Formula; Space group; Theory; Result
Na5RhSe8Ti2; C2/m; r2SCAN+rVV10; "cell volume 676.5 Å³; number of atoms in the cell 32"
Gd2GeNi2Si5; Amm2; r²SCAN; "cell volume V 323.5 Å³; number of formula units Z 2"
cooperite (platinum(II) sulfide); -; DFT-LDA; "unit cell volume (4 atoms) 72.20 Å³; volume per atom 18.05 Å³"
AlInO3; R3c; revPBE; "unit cell volume (hexagonal axes) 323.0 Å³; number of formula units Z 6"
RbKTiO2(O2); Cc; HSE; "unit cell volume (28 atoms) 438.8 Å³; volume per atom 15.67 Å³"
wurtzite cadmium sulfide; -; PET-OMat-S (machine-learned potential); "volume of the unit cell (4 atoms) 104.7 Å³; volume per atom 26.17 Å³"
Pt3Ta2; Fmmm; vdW-DF2; "cell volume 355.7 Å³; number of atoms in the cell 20"
NiRu5Ti; P4/mmm; GGA-PBEsol; "unit cell volume 97.97 Å³; number of atoms in the cell 7"